{"compound": "Th3P4-type La₃S₄", "method": "rVV10", "unit cell volume (28 atoms) [Å³]": 684.3}
{"compound": "Li₂MnTeO₆", "space_group": "P3̄1c", "method": "DFT (r2SCAN)", "cell volume [Å³]": 205.8, "number of formula units Z": 2}
{"compound": "KAlHF3", "space_group": "Cmmm", "method": "r2SCAN+rVV10", "cell volume V [Å³]": 294.7, "number of atoms in the cell": 24}
{"compound": "Zr2ZnC", "space_group": "R-3m", "method": "DFT (PBEsol)", "volume of the conventional unit cell (hexagonal axes, Z = 3) [Å³]": 194.9}
{"compound": "LiNbRhTl", "space_group": "F-43m", "method": "rSCAN", "cell volume (16 atoms) [Å³]": 257.5}
{"compound": "zinc-blende AlP", "space_group": "F-43m", "method": "PET-OMAD-S (machine-learned potential)", "unit-cell volume [Å³]": 163.7, "number of formula units Z": 4}
{"compound": "CaLaRh₂Ga₄", "space_group": "Amm2", "method": "DFT (r2SCAN)", "cell volume [Å³]": 312.8, "number of atoms in the cell": 16, "volume per atom [Å³]": 19.55}
{"compound": "Ir₂NbGe₂", "space_group": "I4/mmm", "method": "vdW-DF2", "unit cell volume [Å³]": 179.1, "number of formula units Z": 2}
{"compound": "NaReOCl₄", "space_group": "P1", "method": "r2SCAN+rVV10", "conventional cell volume [Å³]": 158.0, "number of formula units Z": 1}
{"compound": "Na2IrCuH6", "space_group": "P-3m1", "method": "DFT (r2SCAN)", "unit cell volume [Å³]": 113.4, "number of formula units Z": 1}
{"compound": "Nb₂Zr₂CN₃", "space_group": "R3̄m", "method": "rev-vdW-DF2", "unit cell volume (hexagonal axes) [Å³]": 277.5, "number of formula units Z": 3, "volume per atom [Å³]": 11.56}
{"compound": "Li₂CoP₄O₁₂", "space_group": "Pbcn", "method": "hybrid DFT (HSE06)", "volume of the conventional unit cell [Å³]": 927.2, "number of atoms in the cell": 76, "volume per atom [Å³]": 12.20}
{"compound": "SiGe", "space_group": "Ama2", "method": "PET-OMAD-S (machine-learned potential)", "unit-cell volume [Å³]": 339.9, "number of formula units Z": 8}
{"compound": "BeGeP2", "space_group": "I-42d", "method": "DFT (r2SCAN)", "unit cell volume [Å³]": 280.0, "number of formula units Z": 4}
{"compound": "MgCu₂SiSe₄", "space_group": "I4̄2m", "method": "BEEF-vdW", "cell volume [Å³]": 368.8, "number of formula units Z": 2, "volume per atom [Å³]": 23.05}
{"compound": "Ca₃Hf₂PbO₉", "space_group": "P3̄m1", "method": "SevenNet-l3i5 (machine-learned potential)", "unit-cell volume (15 atoms) [Å³]": 215.5, "volume per atom [Å³]": 14.37}
{"compound": "La₂YZn₂Ga₂", "space_group": "R3̄m", "method": "DFT (r2SCAN)", "unit-cell volume (hexagonal axes) [Å³]": 474.2, "number of formula units Z": 3}
{"compound": "Pd2TiIn", "space_group": "Fm-3m", "method": "r2SCAN+D3", "cell volume (16 atoms) [Å³]": 257.8}
{"compound": "SrGaTaSe₅", "space_group": "C2/c", "method": "DFT (PBEsol)", "cell volume (Z = 4) [Å³]": 829.1}
{"compound": "FeB-type HfSi", "space_group": "Pnma", "method": "DFT (PBEsol)", "volume of the unit cell (8 atoms) [Å³]": 133.4, "volume per atom [Å³]": 16.68}
{"compound": "SbSBr", "space_group": "Pnma", "method": "PBE+D3(BJ)", "cell volume V (12 atoms) [Å³]": 312.7}
{"compound": "Zn₁₆ZrSi₇O₃₂", "space_group": "I4̄", "method": "r2SCANh", "unit-cell volume [Å³]": 1288, "number of formula units Z": 2}
{"compound": "CoBr2", "space_group": "P-3m1", "method": "rev-vdW-DF2", "cell volume [Å³]": 70.84, "number of formula units Z": 1}
{"compound": "ZnIr₂Pd₅", "space_group": "Imma", "method": "DFT (r2SCAN)", "volume of the unit cell (32 atoms) [Å³]": 466.7}
{"compound": "Zr₂S", "space_group": "P6₃/mmc", "method": "DFT (PBEsol)", "unit cell volume (6 atoms) [Å³]": 118.4}
{"compound": "Rh₂WO₆", "space_group": "P4₂/mnm", "method": "DFT (PBEsol)", "unit cell volume (18 atoms) [Å³]": 191.3}
{"compound": "Cs₂PaI₈", "space_group": "C2/m", "method": "r2SCAN+rVV10", "unit cell volume [Å³]": 1204, "number of formula units Z": 2, "volume per atom [Å³]": 54.71}
{"compound": "ordered YW₀.₅Mo₀.₅", "space_group": "P4mm", "method": "DFT (r2SCAN)", "unit cell volume [Å³]": 92.52, "number of atoms in the cell": 4}
{"compound": "La2AsBi", "space_group": "P4/mmm", "method": "hybrid DFT (HSE06)", "unit-cell volume (4 atoms) [Å³]": 131.6, "volume per atom [Å³]": 32.89}
{"compound": "Sc₃Ni₄Ge₂Si₂", "space_group": "Immm", "method": "DFT (r2SCAN)", "volume of the conventional unit cell (Z = 2) [Å³]": 317.7}
{"compound": "NbPt3", "space_group": "Pmmn", "method": "DFT (r2SCAN)", "unit cell volume (8 atoms) [Å³]": 125.1}
{"compound": "Ba₃Ga₃Ge₂SbO₁₄", "space_group": "P321", "method": "DFT (PBEsol)", "conventional cell volume (23 atoms) [Å³]": 332.9, "volume per atom [Å³]": 14.47}